Simulation summary

Formula & Space group & Method & Elastic constant C$_{11}$ [GPa] & Elastic constant C$_{12}$ [GPa] & Elastic constant C$_{13}$ [GPa] & Elastic constant C$_{33}$ [GPa] & Elastic constant C$_{44}$ [GPa] & Elastic constant C$_{66}$ [GPa] \\
\hline
NbRh2Pd & P4/mmm & r2SCAN & 372 & 189 & 197 & 376 & 152 & 146 \\